Computed values

According to r2SCAN+rVV10, La$_4$AgTe$_2$Se (P2/m) has a ΔH$_f$ of -1.51 eV/atom.
At the DFT-r2SCAN level, FeSi-type ZrSb shows a ΔH$_f$ of -0.81 eV/atom.
According to DFT-r2SCAN, Mn2GaN (C2/m) has a ΔH$_f$ of -0.41 eV/atom.
According to HSEsol, CaAl$_2$Sb$_2$O$_7$ (R32) has a ΔH$_f$ of -2.42 eV/atom.
At the rSCAN level, Ag$_3$SO$_4$F (P$\bar{4}$3m) shows a ΔH$_f$ of -1.07 eV/atom.
At the DFT-r2SCAN level, InAlWS6 (P-31c) shows a ΔH$_f$ of -0.65 eV/atom.
At the DFT-r2SCAN level, RhZr3S6 (R-3) shows a ΔH$_f$ of -1.57 eV/atom.
At the r2SCAN+rVV10 level, NaSbSe$_2$ (C2/c) shows a ΔH$_f$ of -0.75 eV/atom.
At the r2SCAN+rVV10 level, SbTe$_3$ (P4/mmm) shows a ΔH$_f$ of 0.04 eV/atom.
At the DFT-r2SCAN level, Ti4SbAs2P (P-3m1) shows a ΔH$_f$ of -0.95 eV/atom.
At the DFT-r2SCAN level, SrHfCu$_4$Al$_2$ (P$\bar{6}$m2) shows a ΔH$_f$ of -0.24 eV/atom.
At the DFT-r2SCAN level, CaAgAs (Pnma) shows a ΔH$_f$ of -0.89 eV/atom.
According to r2SCAN+U+rVV10, C12H24Cl2N4NiO18Sr2 (P-1) has a ΔH$_f$ of -0.99 eV/atom.
At the r2SCAN+rVV10 level, LaPmPdSe$_3$ (P2$_1$/m) shows a ΔH$_f$ of -1.87 eV/atom.
According to OFR2, In$_2$CAt$_2$ (P$\bar{3}$m1) (remark: doubtful: it includes the strain energy of another functional's geometry) has a ΔH$_f$ of 0.23 eV/atom.
According to r2SCAN+SOC, In7N3P3As (Cm) has a ΔH$_f$ of -0.14 eV/atom.
At the r2SCAN+U level, KCoPO$_4$·H$_2$O (Pc) shows a ΔH$_f$ of -1.91 eV/atom.
According to DFT-r2SCAN, ZrNbMo (P3m1) has a ΔH$_f$ of 0.02 eV/atom.
At the r2SCAN+rVV10 level, Rb$_2$Ag$_3$PaBr$_{12}$ (R$\bar{3}$m) shows a ΔH$_f$ of -1.07 eV/atom.
According to r2SCAN+D4, SiI$_2$ (silicon diiodide) (R$\bar{3}$m) has a ΔH$_f$ of -0.03 eV/atom.
According to DFT-r2SCAN, LiCuCdF6 (P-31c) has a ΔH$_f$ of -2.31 eV/atom.
According to r2SCAN+rVV10, RbTl$_5$Cl$_6$ (C2/m) has a ΔH$_f$ of -1.36 eV/atom.
At the DFT-r2SCAN level, Co$_3$Pt (P2$_1$/m) shows a ΔH$_f$ of -0.02 eV/atom.
At the BEEF-vdW, with its ensemble's spread level, RhSi (rhodium monosilicide) (P2$_1$/c) shows a ΔH$_f$ of -0.76 eV/atom. In the lab, RhSi (P213) shows a formation enthalpy of -122.17 kJ/mol.
At the r2SCAN+rVV10 level, HfGeAs2 (Pmmn) (no spin) shows a ΔH$_f$ of -0.59 eV/atom.
At the optB88-vdW level, HfZr$_3$Sb$_2$As$_2$ (P3m1) (remark: doubtful: it includes the strain energy of another functional's geometry) shows a ΔH$_f$ of -0.93 eV/atom.
At the r2SCAN+U level, PuVF$_6$ (C2/m) shows a ΔH$_f$ of -3.62 eV/atom.
According to DFT (LDA), Zn4SSe3 (P-4m2) (remark: doubtful: it includes the strain energy of another functional's geometry) has a ΔH$_f$ of -0.71 eV/atom.
At the r2SCAN+rVV10 level, Sr$_3$Pa$_2$MgP$_6$ (C2/m) shows a ΔH$_f$ of -1.31 eV/atom.
At the DFT-r2SCAN level, Sr$_3$CaPd (C2/m) shows a ΔH$_f$ of -0.29 eV/atom.
According to DFT-r2SCAN, ZrTa$_5$C$_6$ (C2/m) has a ΔH$_f$ of -0.76 eV/atom.
At the SevenNet-l3i5 (machine-learned potential) level, Zn$_3$SnSi$_2$O$_8$ (C2/m) shows a ΔH$_f$ of -1.81 eV/atom.